Computed values

With DFT (r2SCAN), we obtain for Pr2Mn2O3Se2 (space group I4/mmm) (at 300 K) a median phonon MFP for thermal transport of 3.6 nm, a median heat-carrier speed of 2.7 km/s and a median relaxation time τ of the heat carriers of 1.2 ps.
With DFT (r2SCAN), we obtain for Mg2Cu3SbO6 (space group R-3c) (at 300 K) a median phonon MFP for thermal transport of 65 nm, a median heat-carrier speed of 2.9 km/s and a median relaxation time τ of the heat carriers of 18 ps.
With r2SCAN+U, we obtain for NiFeO3 (space group R3) (at 600 K) a median phonon MFP for thermal transport of 19 nm, a median heat-carrier speed of 3.8 km/s and a median relaxation time τ of the heat carriers of 4.5 ps.
With r2SCAN+U, we obtain for MoF3 (space group R-3c) (at 300 K) a median phonon MFP for thermal transport of 24 nm, a median heat-carrier speed of 3.0 km/s and a median relaxation time τ of the heat carriers of 7.6 ps.
With r2SCAN+rVV10, we obtain for KAs4O6Br (space group P6/mmm) (at 300 K) a median phonon MFP for thermal transport of 4.9 nm, a median heat-carrier speed of 4.0 km/s and a median relaxation time τ of the heat carriers of 1.5 ps.
Calculations on SnSr4Se5 (space group I4) (at 300 K) with r2SCAN+rVV10 yield a median phonon MFP for thermal transport of 21 nm, a median heat-carrier speed of 1.9 km/s and a median relaxation time τ of the heat carriers of 8.9 ps.
With DFT (r2SCAN), we obtain for ScK5O4 (space group Pmmn) (at 300 K) a median phonon MFP for thermal transport of 14 nm, a median heat-carrier speed of 2.4 km/s and a median relaxation time τ of the heat carriers of 4.9 ps.
Calculations on PtCoO2 (space group R-3m) (at 600 K) with r2SCAN+U yield a median phonon MFP for thermal transport of 64 nm, a median heat-carrier speed of 3.6 km/s and a median relaxation time τ of the heat carriers of 18 ps.
Calculations on YAsTe (space group Pnma) (at 600 K) with r2SCAN+rVV10 yield a median phonon MFP for thermal transport of 14 nm, a median heat-carrier speed of 2.3 km/s and a median relaxation time τ of the heat carriers of 5.5 ps.
Calculations on WLa3O6Cl3 (space group P6_3/m) (at 300 K) with DFT (r2SCAN) yield a median phonon MFP for thermal transport of 26 nm, a median heat-carrier speed of 2.6 km/s and a median relaxation time τ of the heat carriers of 10 ps.
With r2SCAN+rVV10, we obtain for InCdPS (space group R3m) (at 600 K) a median phonon MFP for thermal transport of 68 nm, a median heat-carrier speed of 2.2 km/s and a median relaxation time τ of the heat carriers of 30 ps.
With r2SCAN+U, we obtain for CrCoLa2O6 (space group P2_1/c) (at 300 K) a median phonon MFP for thermal transport of 42 nm, a median heat-carrier speed of 3.2 km/s and a median relaxation time τ of the heat carriers of 12 ps.
With DFT (r2SCAN), we obtain for NaCdPO4 (space group Pnma) (at 300 K) a median phonon MFP for thermal transport of 21 nm, a median heat-carrier speed of 2.5 km/s and a median relaxation time τ of the heat carriers of 6.5 ps.
Calculations on Cr4AlAgSe8 (space group F-43m) (at 600 K) with DFT (r2SCAN) yield a median phonon MFP for thermal transport of 70 nm, a median heat-carrier speed of 2.2 km/s and a median relaxation time τ of the heat carriers of 25 ps.
With DFT (r2SCAN), we obtain for AlScSr2O5 (space group Ima2) (at 600 K) a median phonon MFP for thermal transport of 1.5 nm, a median heat-carrier speed of 2.9 km/s and a median relaxation time τ of the heat carriers of 0.77 ps.
With DFT (r2SCAN), we obtain for NiGe3P4 (space group I-42m) (at 600 K) a median phonon MFP for thermal transport of 120 nm, a median heat-carrier speed of 3.3 km/s and a median relaxation time τ of the heat carriers of 35 ps.
Calculations on RhYF6 (space group R-3) (at 300 K) with DFT (r2SCAN) yield a median phonon MFP for thermal transport of 16 nm, a median heat-carrier speed of 2.5 km/s and a median relaxation time τ of the heat carriers of 5.5 ps.